{"compound": "Ag2Cr3NbS8", "space_group": "C2", "method": "r²SCAN shifted to the HSE06 gap", "RI (589 nm, ⊥ bc plane)": 3.31, "n (E ∥ c, λ = 589 nm)": 3.44, "refractive index at 589 nm for light polarized along b": 3.45}